Simulation summary

Fe3SnTl (Pnma); DFT (PBE); volume of the conventional unit cell (Z = 4) 331.8 Å³
NiTe2 (R-3m); r2SCAN+D3(BJ); volume of the conventional unit cell (hexagonal axes, Z = 3) 224.9 Å³
Fe6K2O9 (P-1); r2SCAN+U; volume of the conventional unit cell 229.0 Å³; number of atoms in the cell 17; volume per atom 13.47 Å³
SrZn2As2 (P-3m1); DFT (PBEsol); volume of the conventional unit cell (5 atoms) 109.4 Å³; volume per atom 21.88 Å³
β-N4Sn3; PBE+D3; volume of the conventional unit cell (Z = 2) 243.4 Å³
Al4CaCdGe2 (R-3m); r2SCAN meta-GGA; volume of the conventional unit cell (hexagonal axes, 24 atoms) 509.1 Å³
F6FePdRb (Pmmm); r2SCAN+U; volume of the conventional unit cell (9 atoms) 140.1 Å³; volume per atom 15.57 Å³
IO5Sr2 (C2); MACE-MPA-0 (machine-learned potential); volume of the conventional unit cell 299.2 Å³; number of formula units Z 2; volume per atom 18.70 Å³
Hf2KPbSe6 (C2/c); r2SCAN meta-GGA; volume of the conventional unit cell 1166 Å³; number of atoms in the cell 40
HgLi2Pb (P4/mmm); r2SCAN meta-GGA; volume of the conventional unit cell 80.16 Å³; number of formula units Z 1; volume per atom 20.04 Å³
RbLa2TlSe4 (P-6m2); PET-OMAD-S (machine-learned potential); volume of the conventional unit cell (Z = 1) 254.8 Å³
AgGeLi3 (P-6m2); r2SCAN+rVV10; volume of the conventional unit cell (20 atoms) 315.0 Å³
S2SnTl (R-3); r2SCAN meta-GGA; volume of the conventional unit cell (hexagonal axes, Z = 9) 902.2 Å³
Co3Fe2Mn (P4mm); SevenNet-0 (machine-learned potential); volume of the conventional unit cell (Z = 1) 64.24 Å³
dhcp Pd (P63/mmc); GFN1-xTB (tight binding); volume of the conventional unit cell 63.53 Å³; number of atoms in the cell 4; volume per atom 15.88 Å³
Se5SnZn4 (I-4); r2SCAN+SOC; volume of the conventional unit cell (Z = 2) 504.3 Å³
F5MnPd (P-1); r2SCAN meta-GGA; volume of the conventional unit cell (14 atoms) 190.1 Å³
NpO6SrV (P312); r2SCAN meta-GGA; volume of the conventional unit cell 130.9 Å³; number of formula units Z 1
CuAu-ordered GaSb0.5As0.5 (P-4m2); r2SCAN meta-GGA; volume of the conventional unit cell 102.9 Å³; number of atoms in the cell 4
AsCd2Cl (P3m1); PET-MAD-S 1.6 (machine-learned potential); volume of the conventional unit cell (Z = 1) 117.5 Å³
ordered Mg0.4Cd0.4Zn0.2S (Cm); DFT (PBEsol); volume of the conventional unit cell (20 atoms) 453.8 Å³
Rb2SeCl4 (P4/mmm); r2SCAN meta-GGA; volume of the conventional unit cell (Z = 1) 234.3 Å³
BInNSb (P-6m2); PBE+D3(BJ); volume of the conventional unit cell 76.68 Å³; number of atoms in the cell 4
CsH6Ta (R-3); PET-MAD-S 1.6 (machine-learned potential) (remark: doubtful); volume of the conventional unit cell (hexagonal axes, Z = 3) 633.9 Å³
ordered Hf0.5Ti0.5B2 (Pmmm); mBEEF; volume of the conventional unit cell (6 atoms) 54.71 Å³
BaGeHgSe4 (Ama2); r2SCAN+rVV10; volume of the conventional unit cell 836.6 Å³; number of atoms in the cell 28
Al2CuNi (Fm-3m); HSE06 hybrid DFT; volume of the conventional unit cell (16 atoms) 198.3 Å³
Hf2RuRh (Fm-3m); DFT (PBEsol); volume of the conventional unit cell 266.8 Å³; number of atoms in the cell 16; volume per atom 16.67 Å³
Ba3Sc2Cu2O5S2 (I4/mmm); r2SCAN meta-GGA; volume of the conventional unit cell (Z = 2) 467.3 Å³; volume per atom 16.69 Å³
GaInNSb (R3m); DFT (PBE); volume of the conventional unit cell (hexagonal axes, 12 atoms) 270.0 Å³
BPd (Pnma); DFT (PBEsol); volume of the conventional unit cell 81.42 Å³; number of formula units Z 4; volume per atom 10.18 Å³
AuBaGa (Pnma); HSE06 hybrid DFT; volume of the conventional unit cell (12 atoms) 314.5 Å³